Simulation summary

compound  space group  method  result
Li₃Ni₂OsO₆  C2/m  r2SCAN+U  bulk-to-shear modulus ratio 1.86; longitudinal speed of sound 5.76 km s⁻¹; transverse elastic wave velocity vt 3.22 km s⁻¹; average sound velocity 3.59 km s⁻¹; Debye temperature TD 511 K; theoretical minimum κL 1.6 W/(m K)
Tl₂Zr(BO₃)₂  R3̄m  r2SCAN+rVV10  in-plane (ab) electron effective mass 1.4 m_0; electron effective mass me* along the c direction 0.79 m_0